{"formula": "cadmium pyroborate", "sg": "P-1", "case": "point defect F_O, site 2i at 0.26 0.29 0.52, in the growth that favours it most", "xc": "r2SCAN with HSE06 band edges", "E_f(q = +1, EF = E_VBM) [eV]": -1.95, "E_f(q = -1, EF = E_VBM) [eV]": 6.01}
{"formula": "indium(III) fluoride", "sg": "R-3c", "xc": "r²SCAN", "mass per unit volume [g/cc]": 4.83, "atomisation energy per atom [eV atom⁻¹]": 4.06, "lab value": "density 4.39 g/cm³ (hexagonal, 298 K), cohesive energy 4.31 eV per atom (heats of formation)"}
{"formula": "Cr4NiGaS8", "sg": "F-43m", "xc": "r²SCAN", "magnetic moment [μ_B/atom]": 0.9}
{"formula": "Cd₃ZnTe₄", "sg": "P-43m", "case": "Te hopping between interstitial positions, path: the easiest", "xc": "r2SCAN+rVV10 on a learned potential's paths", "E_mig [eV]": 0.30}
{"formula": "Ca₅Al₂P₆", "sg": "Pbam", "case": "point defect v_P, site 4h at 0.01 0.41 0.5", "xc": "r2SCAN with HSE06 band edges", "remark": "further charges may be stable", "unpaired-electron count n_unp at a net charge of +1": 0.00, "unpaired-electron count n_unp at a net charge of 0": 1, "unpaired-electron count n_unp at a net charge of -1": 0.00}
{"formula": "low quartz (silicon dioxide)", "case": "(As_Si–Ge_Si) defect complex", "xc": "PBE0", "metastable (+/0) donor level above the valence band [eV]": 4.84}
{"formula": "CdI2-type germanium ditelluride", "xc": "r2SCAN+D4, for the best-conducting or the mean polarisation", "remark": "above a zero of ε1 at 1.95 eV that is too damped to count", "lowest plasmon resonance energy (max-conductivity or avg. polarization) [eV]": 17.64}
{"formula": "LaMn₄Si₂", "sg": "P4₂/mnm", "xc": "r²SCAN", "d ln M/d ln V": 0.68, "modulus of hydrostatic compression [GPa]": 80.6}
{"formula": "Ba₂MoF₈", "sg": "C2/m", "xc": "r2SCAN+U", "magnetization [T]": 0.12}
{"formula": "PbMo₂O₅(SeO₃)₂", "sg": "P-1", "xc": "r2SCAN+rVV10", "shear modulus of elasticity [GPa]": 24.1, "elastic modulus [GPa]": 60.8, "Poisson's ratio (μ)": 0.26, "mass per unit volume [g/cc]": 5.23, "modulus of hydrostatic compression [GPa]": 33.9, "A^U": 2.0}
{"formula": "hcp Sr", "sg": "P63/mmc", "xc": "HSE06", "remark": "doubtful: it includes the strain energy of another functional's geometry", "energy relative to fcc [meV per atom]": 7.28}
{"formula": "TlCoF₅", "sg": "C2/c", "xc": "r2SCAN+U", "V/N [Å³/atom]": 14}
{"formula": "K₃PaNp₂O₉", "sg": "C2", "xc": "r2SCAN+U", "E_hull [meV per atom]": 24, "mass per unit volume [g/cc]": 6.65}
{"formula": "spinel cadmium indate", "xc": "r²SCAN", "mean polar LO phonon energy [meV]": 62}
{"formula": "InVSbF₆", "sg": "P3", "xc": "r2SCAN+U+rVV10", "magnetization [T]": 0.24}
{"formula": "TiSeS", "sg": "R3m", "xc": "r2SCAN+rVV10", "DOS at EF [per eV per atom]": 0.13}
{"formula": "NaLi₂BP₂O₈", "sg": "P-1", "xc": "r2SCAN+rVV10", "bulk modulus [GPa]": 71}
{"formula": "Ag₂WSe₄", "sg": "I-42m", "xc": "r2SCAN+SOC", "spin splitting ΔEVB [meV]": 0.00, "valence-band spin-splitting coefficient α [eV Å]": 0.09, "spin-orbit-induced spin splitting in the conduction band [meV]": 0.00}
{"formula": "Mg4NiPd3", "sg": "R-3m", "xc": "r²SCAN", "Re(ε) at 633 nm": -11, "ε2 at 633 nm": 12}
{"formula": "BaAg₂SnSe₂S₂", "sg": "C2", "xc": "r2SCAN+SOC", "remark": "The undoped crystal's own electrons and holes change the coefficient by 10 μV/K or more up to 10¹⁸ per cm³ at 900 K, and the second set's often at heavier doping and lower temperature too. Those values hang on the gap, and on giving electrons and holes the same relaxation time. r2SCAN usually makes a gap too narrow. HSE06 gives these bands a gap of 1.14 eV", "thermoelectric power of the undoped crystal at room temperature [uV/K]": -208, "thermoelectric power of the undoped crystal at 600 K [uV/K]": -98, "thermoelectric power of the undoped crystal at 900 K [uV/K]": -40}
{"formula": "BaNi2In", "sg": "Pmma", "xc": "r²SCAN", "ε2 at 3 eV excluding the intraband (Drude) term": 8.7, "ε2 at 5 eV excluding the intraband (Drude) term": 4.1}
{"formula": "K2ZnH4", "sg": "Pnma", "xc": "r²SCAN", "remark": "without LO-TO splitting", "highest Γ-point phonon frequency [cm^-1]": 1590}
{"formula": "CaIrPdSn₂", "sg": "P4/nmm", "xc": "r²SCAN", "Ca 3d partial density of states at the Fermi level per eV per Ca atom": 0.42, "Ir 5d partial density of states at the Fermi level per eV per Ir atom": 0.52, "Pd 4d partial density of states at the Fermi level per eV per Pd atom": 0.25, "Sn 5s partial density of states at the Fermi level per eV per Sn atom": 0.058, "Sn 5p partial density of states at the Fermi level per eV per Sn atom": 0.48}
{"formula": "LaGaOS₂(0 1 0) surface", "sg": "Pbcm", "case": "top layer S, then La, from the bulk band edges", "xc": "HSE06", "valence band maximum below the vacuum level [eV]": 6.4}